Computed values

When Au2ZnSiSe2S2 [C2] is calculated with optPBE-vdW (remark: doubtful: this method may have relaxed the cell to another structure than the given one), the unit cell volume (16 atoms) is 379.9 Å³.